[mBEEF] InAlTe₃ (space group P2₁/c, monoclinic), (0 0 1) surface, 11.1 Å film (remark: doubtful: it includes the strain energy of another functional's geometry): surface energy γ = 0.31 J/m^2
[r2SCAN] Cu₂(AsO₄)Cl (space group P2₁/m, monoclinic): electron effective mass = 12.00 mₑ
[r2SCAN] Lu2ZnO4 (space group C2/m), at 300 K: a-axis κph within one 100 nm crystallite = 2.4 W/(m·K), lattice contribution to the thermal conductivity along b within one grain of size 100 nm = 2.3 W/(m·K), κL along c in a single 100 nm grain = 2.4 W/(m·K)
[r²SCAN + spin-orbit coupling] YMnAl (space group Imma, orthorhombic): magnetic anisotropy energy (MAE) = 0.078 meV per magnetic atom
[SevenNet-0 (machine-learned potential)] ordered RbTa₀.₇₅Nb₀.₂₅O₃ (space group Im3̄m, cubic): GH = 115.6 GPa, Young's modulus E in the Hill approximation = 286.1 GPa, elastic stiffness coefficient c11 = 382.0 GPa, elastic stiffness coefficient c12 = 81.37 GPa, elastic stiffness coefficient c44 = 96.86 GPa, polycrystalline Poisson's ratio ν (Hill average) = 0.237
[r²SCANh] RbClO₃ (rubidium chlorate) (space group R3m, rhombohedral): enthalpy of formation = -0.79 eV atom⁻¹; vs experiment: formation enthalpy = -392.4 kJ/mol, or -0.8134 eV/atom (298 K)
[r2SCAN] NbCoPb (space group F4̄3m, cubic): magnetization M = 0.00 μ_B/atom
[r2SCAN] Y₃Ga₃Ti₂O₁₂ (space group Ia3̄d, cubic) (remark: the magnetic order is undecided): maximum local moment m_max = 0.70 μB, μ0M = 0.02 T, ferromagnetic stabilization energy relative to the lowest competing magnetic order = 0.0 meV per magnetic atom
[r2SCAN] CePtH₅ (space group Imm2, orthorhombic): hydrogen 1s occupation number per atom = 1.1, occupied H 1s band centre relative to the VBM = -5.63 eV
[r2SCAN] HfWCr₄ (space group F4̄3m, cubic): reflectivity at 450 nm = 63 %, reflectivity at 550 nm = 66 %, reflectivity at 633 nm = 65 %, reflectivity at 650 nm = 65 %
[r2SCAN] Ca₃La₃Pd₄ (space group Amm2, orthorhombic): enthalpy of formation = -0.66 eV atom⁻¹
[r²SCAN+rVV10] C34H24N6O10Zn2 (space group P-1): slope of Eg versus pressure = 21.8 meV/GPa, computed bandgap volume deformation potential αV = -0.31 eV, computed V(∂Eg^dir/∂V) = -0.17 eV, modulus of hydrostatic compression = 14.3 GPa
[r2SCAN] Sr₂RhTaO₆ (space group I4/m, tetragonal): electron effective mass for density of states calculations = 2.0 mₑ, effective density of states in the conduction band at 300 K = 7.3e+19 cm⁻³, energy offset of the second conduction band from the first = 0.17 eV, hole effective mass = 2.3 mₑ, mdh* = 8.9 mₑ, VB effective density of states at 300 K = 6.7e+20 cm⁻³
[r2SCAN] FrHS₂O₆F₂ (space group C2/c, monoclinic): enthalpy of formation = -1.69 eV atom⁻¹
[revM11] ordered Cs₁.₅Rb₀.₅AuSb (space group Pm, monoclinic): computed direct band gap = 5.370 eV
[r2SCAN] Ca₃RuO₆ (space group R3̄, rhombohedral): 298 K rms displacement ⟨u_c²⟩^(1/2) of calcium atoms = 0.088 Å, Ca RMS displacement ⊥ c at 298 K = 0.078 Å, 298 K rms displacement ⟨u_c²⟩^(1/2) of ruthenium atoms = 0.069 Å, Ru RMS displacement ⊥ c at 298 K = 0.062 Å, 298 K rms displacement ⟨u_c²⟩^(1/2) of oxygen atoms = 0.092 Å, O RMS displacement ⊥ c at 298 K = 0.084 Å